Calculated properties

[r2SCAN+rVV10] In₄YLi₃ in I-4m2, tetragonal: cell volume V (16 atoms) = 352.8 Å³, volume per atom = 22.05 Å³
[r²SCAN] LaGeNO₂ in Pmma, orthorhombic: unit cell volume = 114.8 Å³, number of formula units Z = 2, volume per atom = 11.48 Å³
[r²SCAN] ZnAgMn in P4/nmm, tetragonal: conventional cell volume (Z = 2) = 91.62 Å³
[r2SCAN+rVV10] Mg3BiSb5 in R3m: cell volume V (hexagonal axes, Z = 3) = 840.8 Å³
[r²SCAN] Cu₂YNaO₄ in P4/mmm, tetragonal: volume of the unit cell = 92.00 Å³, number of atoms in the cell = 8
[GGA-PBEsol] YRu3Si2 in P6/mmm: unit cell volume (6 atoms) = 94.33 Å³
[SevenNet-0 (machine-learned potential)] Cu₈Ge in I4/mmm, tetragonal: cell volume V (Z = 2) = 221.3 Å³
[GGA-PBEsol] ZnIr₃V₂ in P4/mmm, tetragonal: conventional cell volume (6 atoms) = 80.97 Å³
[SevenNet-0+D3(BJ) (machine-learned potential)] Zn₂HgO₃ in R3, rhombohedral: cell volume V (hexagonal axes, Z = 6) = 499.7 Å³, volume per atom = 13.88 Å³
[GGA-PBE] fcc nickel: volume of the unit cell = 43.55 Å³, number of atoms in the cell = 4
[GGA-PBEsol] PdPt₃Si₄ in Pm, monoclinic: volume of the unit cell = 118.5 Å³, number of atoms in the cell = 8
[HSE] BiGaCdSe in R3m, rhombohedral: unit-cell volume (hexagonal axes) = 366.2 Å³, number of formula units Z = 3, volume per atom = 30.51 Å³
[r²SCAN] TaLaSr₂O₆ in R-3, rhombohedral: unit cell volume (hexagonal axes) = 457.4 Å³, number of atoms in the cell = 30
[r²SCAN] cubic perovskite barium titanate: unit cell volume = 64.33 Å³, number of atoms in the cell = 5
[optB88-vdW] YTaO₄ (yttrium tantalate) in Cmmm, orthorhombic: unit cell volume = 161.2 Å³, number of formula units Z = 2, volume per atom = 13.43 Å³
[r²SCAN] Mn₂BaP₂ in I4/mmm, tetragonal: conventional cell volume (10 atoms) = 212.9 Å³